| Formula | Symmetry | Method | L* value | a* | b* value | C* |
|---|---|---|---|---|---|---|
| Sr2Au6ZnGe | C2/m | r2SCAN | 83 | 3 | 1 | 3 |
| ZnNiSc2 | P4/mmm | r2SCAN | 71 | 1 | -1 | 2 |
| Al3Y5 | I4/mcm | r2SCAN | 77 | 2 | 4 | 4 |
| LaSrSe2 | R-3m | r2SCAN+rVV10 | 41 | 10 | 6 | 11 |